Simulation summary

Q: What does DFT (r2SCAN) give for Ta2VCN2 (Pm)?
A: The V/N is 10.9 Å^3/atom.

Q: What does PET-OMat-S+D3(BJ) (machine-learned potential) give for Sc2InN3 (I4/mmm) (at 10 GPa)?
A: The V/N is 11.2 Å^3/atom.